First-principles data

Within PET-OMATPES (a learned potential that was trained on r²SCAN), at its own relaxed structure and not DFT's, intermetallic TiMn2 (P63/mmc, No. 194) is found to have a unit cell volume (Z = 4) of 172.8 Å³ and a volume per atom of 14.40 Å³.
Within r2SCAN meta-GGA, NbW3Si8 (niobium tungsten silicide) (Pmmm, No. 47) is found to have a volume of the unit cell (12 atoms) of 164.3 Å³.
Li3KH4Se4 (P2, No. 3) was studied in r2SCAN meta-GGA, where its volume of the conventional unit cell equals 251.9 Å³ and its number of atoms in the cell equals 12.
Within r2SCAN meta-GGA, Rb4CdO3 (rubidium cadmium oxide) (C2/c, No. 15) is found to have a unit cell volume (Z = 4) of 785.3 Å³.
Within vdW-DF3-opt1, HgBr2 (P3m1) is found to have a unit cell volume (Z = 3) of 260.9 Å³.
Within r2SCAN meta-GGA, intermetallic Hf4Os3Zn (R-3m, No. 166) is found to have a unit cell volume (hexagonal axes, Z = 3) of 414.2 Å³.
intermetallic HfNbMo3 (R3m, No. 160) was studied in MACE-MPA-0 (machine-learned potential), where its cell volume (hexagonal axes, 15 atoms) equals 257.5 Å³ and its volume per atom equals 17.17 Å³.
Within MACE-MPA-0 (machine-learned potential), Ca4Bi6O13 (calcium bismuth oxide) (Amm2, No. 38) is found to have a conventional cell volume of 775.4 Å³ and a number of atoms in the cell of 46.